* cubic Ti2MoAl in Fm-3m: DFT-r2SCAN perceptual lightness L* 79, a* (CIELAB colour) -1, CIELAB b* 1, metric chroma C*ab 1
* tetragonal Sr3BiSe4 in I4/mmm: r²SCAN+rVV10 perceptual lightness L* 55, a* (CIELAB colour) 47, CIELAB b* 15, metric chroma C*ab 50